{"compound": "CrP2O7", "space_group": "P21", "method": "r²SCAN+U", "unit cell volume [Å³]": 247.2, "number of formula units Z": 2}
{"compound": "Pb2ZrSnO6", "space_group": "Fm-3m", "method": "SevenNet-l3i5 (machine-learned potential)", "unit cell volume [Å³]": 578.6, "number of atoms in the cell": 40}